[r²SCAN] YRh3O6 [Cmmm], (110) surface, ending in 1.5 O (out of 2 O) over YRh: work function = 5.42 eV
[HSE] RbKZn2P2 [P-3m1]: formation energy = -0.50 eV/atom
[r2SCAN+rVV10] BiSnK [P6_3mc, No. 186]: calculated band gap = 0.12 eV
[r²SCAN] Pt5NiMn4 [Pmmm, No. 47]: mean Bader charge (Mn) = 0.97 e, mean Bader charge (Ni) = 0.37 e, mean Bader charge (Pt) = -0.85 e
[r²SCAN] Sn2Sc6CN [P4/mmm, No. 123]: colour CIELAB (L*) = 69, colour CIELAB (a*) = -4, colour CIELAB (b*) = 1, colour CIELAB (C*) = 4
[r2SCAN+rVV10] TaCs2I4Br2 [C2/m, No. 12]: Neel temperature = 15 K, mean field temperature = 27 K, Curie Weiss temperature = -26 K, magnon bandwidth = 14 meV
[r²SCAN] Ga2Cu3NiHf2 [P3m1, No. 156]: formation energy = -0.40 eV/atom
[r2SCAN + SOC] SnGa2MgAs4 [I-42m, No. 121], electrons in the conduction band: highest power factor over relaxation time (with a coefficient of at least 100 microvolt per K, 300 K) = 0.97 ×10¹⁰ W/(m K² s), highest power factor over relaxation time (with a coefficient of at least 100 microvolt per K, 600 K) = 11 ×10¹⁰ W/(m K² s)